Calculations on intermetallic PaMnAl in #74 with r2SCAN yield a volume of the unit cell (12 atoms) of 217.2 Å³. Calculations on the lead tin zinc telluride Pb5SnZnTe7 in #160 with r2SCAN yield a volume of the unit cell (hexagonal axes) of 1410 Å³ and a number of formula units Z of 3. Calculations on the hafnium iridium silicide Hf2IrSi2 in #127 with PBEsol yield a volume of the unit cell (10 atoms) of 159.3 Å³. With PBE, we obtain for SiO2 in #82 a volume of the unit cell of 397.7 Å³ and a number of formula units Z of 8. With HSE06, we obtain for the lithium iron fluoride Li2Fe3F8 in #2 a volume of the unit cell of 147.2 Å³ and a number of atoms in the cell of 13. Calculations on ordered Sn0.125Si0.875 in #121 with PET-OMat-S (machine-learned potential) yield a volume of the unit cell of 351.7 Å³ and a number of atoms in the cell of 16. Calculations on the vanadium copper silicide VCuSi2 in #129 with r2SCAN yield a volume of the unit cell of 100.2 Å³ and a number of formula units Z of 2. Calculations on W9C4 in R32 with r2SCAN yield a volume of the unit cell (hexagonal axes, 78 atoms) of 994.5 Å³ and a volume per atom of 12.75 Å³.